DFT results

formula & symmetry & method & result \\
\hline
Ca₃MgAl₈ & R3m & r²SCAN & cell volume V (hexagonal axes, 36 atoms) 739.1 Å³; volume per atom 20.53 Å³ \\
beta-gallium oxyhydroxide & Pmn2₁ & r2SCAN+rVV10 & cell volume V (8 atoms) 62.24 Å³; volume per atom 7.780 Å³ \\
LaAg₂Cd & Fm3̄m & r²SCAN & cell volume V (16 atoms) 373.8 Å³ \\
defect chalcopyrite CdGa2S4 & I-4 & GGA-PBEsol & cell volume V (Z = 2) 313.1 Å³ \\
CdSiCl₆ & R3̄ & r²SCAN & cell volume V (hexagonal axes, Z = 3) 534.6 Å³ \\
TaTi & Pm-3m & EAM (force field) & cell volume V 35.69 Å³; number of atoms in the cell 2; volume per atom 17.85 Å³ \\
ruthenium metal (Ru) & Fm3̄m & GGA-PBE & cell volume V 55.30 Å³; number of atoms in the cell 4; volume per atom 13.83 Å³ \\
layered perovskite distrontium ruthenate & I4/mmm & r²SCAN & cell volume V (14 atoms) 190.7 Å³ \\
GeSc₂SeS₃ & Imm2 & GGA-PBE & cell volume V 305.0 Å³; number of atoms in the cell 14; volume per atom 21.79 Å³ \\
NbWRuNi & P1̄ & r²SCAN & cell volume V (4 atoms) 57.36 Å³ \\
Hg₂MgSeTe₂ & P3m1 & r²SCAN & cell volume V (6 atoms) 194.8 Å³; volume per atom 32.47 Å³ \\
Hf₃TiO₈ & Immm & MACE-MPA-0+D3(BJ) (machine-learned potential) & cell volume V 289.0 Å³; number of formula units Z 2; volume per atom 12.04 Å³ \\
Pd₃Ni₅Ge₂Si₂ & P3m1 & r²SCAN & cell volume V (Z = 1) 153.9 Å³ \\
MgCd₂ZnTe₄ & I4̄ & MACE-MPA-0 (machine-learned potential) & cell volume V 550.1 Å³; number of formula units Z 2 \\
Li₂MgZn & Fm3̄m & LAK & cell volume V 267.1 Å³; number of formula units Z 4 \\
VMnB₄ & P6/mmm & r²SCAN & cell volume V (Z = 3) 142.7 Å³ \\
Ba₃NiS₅ & P6₃/m & r²SCAN & cell volume V 455.2 Å³; number of formula units Z 2 \\
IrBiP & P2₁/c & r²SCAN & cell volume V 239.3 Å³; number of atoms in the cell 12 \\
NaSrZrSbO6 & F-43m & r²SCAN & cell volume V (40 atoms) 524.8 Å³; volume per atom 13.12 Å³ \\
Hg₆SeSTe₄ & C2 & GGA-PBEsol & cell volume V (24 atoms) 677.0 Å³; volume per atom 28.21 Å³ \\
LaZn₃O₄ & P4̄3m & GGA-PBE & cell volume V 118.6 Å³; number of atoms in the cell 8 \\
beta-caesium sulphate & - & LAK & cell volume V (28 atoms) 563.4 Å³ \\
PbTe & P63/mmc & PET-OMAD-S (machine-learned potential) & cell volume V 135.9 Å³; number of atoms in the cell 4; volume per atom 33.98 Å³ \\
HfTi2N3 & P21/m & PBE+SOC & cell volume V (Z = 2) 124.5 Å³ \\
copper aluminium diselenide (CuAlSe₂) & P4₂/m & r²SCAN & cell volume V 211.1 Å³; number of formula units Z 2; volume per atom 26.38 Å³ \\
MgPTe₃ & C2/m & r2SCAN+rVV10 & cell volume V (20 atoms) 610.2 Å³ \\
Ca₅YGe₃ & Imm2 & r²SCAN & cell volume V (18 atoms) 537.8 Å³ \\
Mg4Ga2O7 & P63/mmc & GGA-PBEsol & cell volume V 292.2 Å³; number of formula units Z 2 \\
Ta₄NbN₅ & P6̄m2 & DFT-LDA & cell volume V (10 atoms) 105.4 Å³ \\
BaPdMoO₆ & P312 & r²SCAN & cell volume V 136.1 Å³; number of formula units Z 1 \\
Ba₂Cu₇(AsO₄)₆ & P1̄ & r2SCAN+U & cell volume V 502.7 Å³; number of formula units Z 1; volume per atom 12.89 Å³ \\
Hf₂ZrC₃ & Immm & r²SCAN & cell volume V 152.3 Å³; number of formula units Z 2 \\